Calculations on Pb substituting for Co in CuCoGaO4 (Imma) (1 in 4) with r2SCAN meta-GGA (remark: not the ground state; doubtful) yield a DOS near EF (about ±0.4 eV) of 0.278 states/eV per atom, a degree of spin polarisation around EF of -83.93 % and a net μ_spin per cell of 15.07 μB.
Calculations on IrSe₄Sn (P1̄) with DFT-LDA yield a DOS near EF (about ±0.4 eV) of 0.611 states/eV per atom.